First-principles data

| Crystal | Space group | Theory | Result |
|---|---|---|---|
| tetragonal intermetallic ZnGaAl2 | #123 | r2SCAN+rVV10 | spin polarisation of the current, negative for the minority spin 0.00 %; root-mean-square Fermi velocity 16.06 10⁵ m/s; lowest plasma frequency of any direction 11.75 eV; resistivity times mean free path 5.9 10⁻¹⁶ Ω m²; resistivity times mean free path, along the best axis 5.6 10⁻¹⁶ Ω m²; resistivity times mean free path, along the worst axis 6.0 10⁻¹⁶ Ω m² |
| tetragonal intermetallic Ti3Tl | #139 | r2SCAN | spin polarisation of the current, negative for the minority spin 0.00 %; lowest plasma frequency of any direction 1.65 eV; highest plasma frequency of any direction 2.60 eV; resistivity times mean free path 26.2 10⁻¹⁶ Ω m²; resistivity times mean free path, along the best axis 22.2 10⁻¹⁶ Ω m²; resistivity times mean free path, along the worst axis 40.8 10⁻¹⁶ Ω m² |